Simulation summary

compound & method & remark & barrier to splitting gaseous NH3 in r2SCAN [eV] & barrier to splitting adsorbed NH3 in r2SCAN [eV] & transition-state energy for splitting NH3 in r2SCAN [eV] & energy of NH3's fragments side by side in r2SCAN [eV] \\
\hline
CrB-type YSi(010) & r²SCAN & on (010), nearest to Si and Y & 0.02 & 0.91 & 0.02 & -1.27 \\